Mn2YS4 (space group P-1, triclinic); r2SCAN; average Bader volume per Y atom: 14.0 Å³; average Bader volume per Mn atom: 12.7 Å³; average Bader volume per S atom: 28.2 Å³
CuPtFe2 (space group Cmmm, orthorhombic); r2SCAN; average Bader volume per Fe atom: 10.9 Å³; average Bader volume per Pt atom: 18.0 Å³; average Bader volume per Cu atom: 12.2 Å³
Cu2CdSiSe3S (space group Cm); r2SCAN; average Bader volume per Cu atom: 14.9 Å³; average Bader volume per Cd atom: 20.7 Å³; average Bader volume per Si atom: 8.5 Å³; average Bader volume per Se atom: 29.2 Å³; average Bader volume per S atom: 25.5 Å³
stage-2 lithiated graphite (LiC12); r2SCAN+rVV10; average Bader volume per Li atom: 3.2 Å³; average Bader volume per C atom: 8.9 Å³
YRh5Si2 (space group Immm); r2SCAN; average Bader volume per Y atom: 14.8 Å³; average Bader volume per Rh atom: 17.9 Å³; average Bader volume per Si atom: 10.0 Å³
Ag2VF6 (space group P21/c); r2SCAN+U; average Bader volume per Ag atom: 18.1 Å³; average Bader volume per V atom: 6.4 Å³; average Bader volume per F atom: 13.3 Å³
Sn2Ag2Ca2Sr (space group R-3m, rhombohedral); r2SCAN; average Bader volume per Sr atom: 21.8 Å³; average Bader volume per Ca atom: 16.3 Å³; average Bader volume per Ag atom: 30.5 Å³; average Bader volume per Sn atom: 42.3 Å³
Ga3PdY (space group Pnma, orthorhombic); r2SCAN; average Bader volume per Y atom: 16.5 Å³; average Bader volume per Pd atom: 20.2 Å³; average Bader volume per Ga atom: 18.7 Å³
Cr4Ta2Si5 (space group Ibam, orthorhombic); r2SCAN; average Bader volume per Ta atom: 13.9 Å³; average Bader volume per Cr atom: 10.4 Å³; average Bader volume per Si atom: 14.7 Å³
La4RhTe2Se (space group P2/m); r2SCAN+rVV10; average Bader volume per La atom: 23.8 Å³; average Bader volume per Rh atom: 34.1 Å³; average Bader volume per Te atom: 42.0 Å³; average Bader volume per Se atom: 33.1 Å³
CrHo2S4 (space group Pca2_1, orthorhombic); r2SCAN; average Bader volume per Ho atom: 15.1 Å³; average Bader volume per Cr atom: 12.0 Å³; average Bader volume per S atom: 26.2 Å³
C8H8F6N2O4S2 (space group Cc); r2SCAN+rVV10; average Bader volume per C atom: 8.0 Å³; average Bader volume per H atom: 6.0 Å³; average Bader volume per O atom: 17.6 Å³; average Bader volume per N atom: 11.1 Å³; average Bader volume per S atom: 6.6 Å³; average Bader volume per F atom: 15.2 Å³
CuCeSb2 (space group P4/nmm, tetragonal); r2SCAN; average Bader volume per Ce atom: 21.7 Å³; average Bader volume per Cu atom: 15.1 Å³; average Bader volume per Sb atom: 30.2 Å³
CrSc3O6 (space group R-3, rhombohedral); r2SCAN+U; average Bader volume per Sc atom: 8.6 Å³; average Bader volume per Cr atom: 7.7 Å³; average Bader volume per O atom: 13.3 Å³
FeNiCuTe3 (space group P2_1/m, monoclinic); r2SCAN+rVV10; average Bader volume per Cu atom: 13.8 Å³; average Bader volume per Ni atom: 12.2 Å³; average Bader volume per Fe atom: 12.0 Å³; average Bader volume per Te atom: 31.8 Å³
Sn2AuLi2 (space group I4_1/amd, tetragonal); r2SCAN; average Bader volume per Li atom: 3.9 Å³; average Bader volume per Au atom: 32.1 Å³; average Bader volume per Sn atom: 31.9 Å³
Ni3InGa2 (space group P6/mmm); r2SCAN; average Bader volume per Ni atom: 13.0 Å³; average Bader volume per In atom: 19.6 Å³; average Bader volume per Ga atom: 15.0 Å³
ZnSnAsP (space group Cc); r2SCAN; average Bader volume per Zn atom: 15.5 Å³; average Bader volume per Sn atom: 23.3 Å³; average Bader volume per As atom: 29.5 Å³; average Bader volume per P atom: 27.3 Å³
CaGa2Se4O12 (space group P-1, triclinic); r2SCAN; average Bader volume per Ca atom: 12.8 Å³; average Bader volume per Ga atom: 7.0 Å³; average Bader volume per Se atom: 14.1 Å³; average Bader volume per O atom: 14.0 Å³
SrAgGa2 (space group Cmcm); r2SCAN; average Bader volume per Sr atom: 18.7 Å³; average Bader volume per Ag atom: 24.1 Å³; average Bader volume per Ga atom: 22.5 Å³
CsSnSe3 (space group P-1); r2SCAN+rVV10; average Bader volume per Cs atom: 39.3 Å³; average Bader volume per Sn atom: 19.1 Å³; average Bader volume per Se atom: 36.8 Å³
Pu2CuCaO8 (space group Cmmm, orthorhombic); r2SCAN+U; average Bader volume per Ca atom: 11.2 Å³; average Bader volume per Cu atom: 9.4 Å³; average Bader volume per Pu atom: 14.3 Å³; average Bader volume per O atom: 13.6 Å³
Ni12BaB6 (space group R-3m, rhombohedral); r2SCAN; average Bader volume per Ba atom: 21.4 Å³; average Bader volume per Ni atom: 10.6 Å³; average Bader volume per B atom: 8.1 Å³
Au4In3Si (space group Pmm2); r2SCAN; average Bader volume per Au atom: 22.7 Å³; average Bader volume per In atom: 18.0 Å³; average Bader volume per Si atom: 16.0 Å³
Ti4MgSe8 (space group C2/m, monoclinic); r2SCAN; average Bader volume per Mg atom: 6.0 Å³; average Bader volume per Ti atom: 9.9 Å³; average Bader volume per Se atom: 30.5 Å³
GaPd4Y5 (space group P4/mmm, tetragonal); r2SCAN; average Bader volume per Y atom: 15.8 Å³; average Bader volume per Pd atom: 27.5 Å³; average Bader volume per Ga atom: 28.0 Å³
V2Fe3Ru3 (space group R3m); r2SCAN; average Bader volume per V atom: 9.4 Å³; average Bader volume per Fe atom: 11.3 Å³; average Bader volume per Ru atom: 16.9 Å³
In6ZrLa (space group P4/mmm, tetragonal); r2SCAN; average Bader volume per La atom: 23.1 Å³; average Bader volume per Zr atom: 18.6 Å³; average Bader volume per In atom: 25.9 Å³
RhPdSr2N2 (space group Pmmm, orthorhombic); r2SCAN; average Bader volume per Sr atom: 17.7 Å³; average Bader volume per Pd atom: 24.1 Å³; average Bader volume per Rh atom: 25.0 Å³; average Bader volume per N atom: 13.5 Å³
InBiS3 (space group Ama2, orthorhombic); r2SCAN+rVV10; average Bader volume per Bi atom: 21.6 Å³; average Bader volume per In atom: 16.7 Å³; average Bader volume per S atom: 29.1 Å³
OsRb2Cl4F2 (space group I4/mmm, tetragonal); r2SCAN+rVV10; average Bader volume per Rb atom: 26.6 Å³; average Bader volume per Os atom: 13.0 Å³; average Bader volume per Cl atom: 29.5 Å³; average Bader volume per F atom: 17.3 Å³
C26H31NO4 (space group P1); r2SCAN+rVV10; average Bader volume per C atom: 9.0 Å³; average Bader volume per H atom: 6.4 Å³; average Bader volume per O atom: 14.6 Å³; average Bader volume per N atom: 10.4 Å³